Formula & Symmetry & Theory & Remark & Result \\
\hline
PbSi₂ & I4/mmm & DFT-LDA & - & cell volume V (6 atoms) 120.2 Å³; volume per atom 20.03 Å³ \\
Ba₅P₄ & Pnma & CHGNet 0.3.0+D3(BJ) (machine-learned potential) & doubtful & cell volume V 1142 Å³; number of formula units Z 4; volume per atom 31.74 Å³ \\
AgMnO₂ & C2/m & r²SCAN & - & cell volume V (Z = 2) 99.84 Å³ \\
Rb₃Li₂CrTe₄ & P2₁/m & r²SCAN & - & cell volume V 665.0 Å³; number of atoms in the cell 20 \\
Y₂Pt₆P & R3̄m & GGA-PBEsol & - & cell volume V (hexagonal axes, 27 atoms) 460.7 Å³; volume per atom 17.06 Å³ \\
CuHg₆Zn₈CmSe₈S₈ & Cm & r²SCAN+rVV10 & - & cell volume V (64 atoms) 1516 Å³ \\
SrNi(SO4)2 & R-3 & r²SCAN+U & - & cell volume V (hexagonal axes, 36 atoms) 417.6 Å³; volume per atom 11.60 Å³ \\
Li₃MgSc₄Pt₄ & P1̄ & r²SCAN & - & cell volume V (Z = 1) 209.0 Å³ \\
CoCuSi₂ & Pmn2₁ & PET-OMat-S (machine-learned potential) & doubtful: it relaxed to a cell whose proportions differ from the given one's by over 8% & cell volume V (Z = 2) 100.2 Å³ \\
VO₂ (vanadium dioxide) & P6₃mc & HSE06+D3(BJ) & - & cell volume V (Z = 2) 63.57 Å³; volume per atom 10.60 Å³ \\
wurtzite aluminum antimonide & P6₃mc & DFT-LDA & - & cell volume V 113.7 Å³; number of atoms in the cell 4; volume per atom 28.42 Å³ \\
AuAl & Cmcm & GGA-PBEsol & - & cell volume V (8 atoms) 134.2 Å³ \\